## Na2ZnGe2S6 in Cc, No. 9
r²SCAN results
unit-cell volume (44 atoms): 1026 Å³

## Pb2AlTaO6 in Fm-3m, No. 225
HSE results
unit cell volume: 481.5 Å³
number of atoms in the cell: 40
volume per atom: 12.04 Å³

## InAsN2 in P-4m2, No. 115
GGA-PBE results
volume of the unit cell (Z = 1): 60.58 Å³

## W5Te8 in C2/m, No. 12
PET-OMat-S (machine-learned potential) results
volume of the unit cell: 631.7 Å³
number of atoms in the cell: 26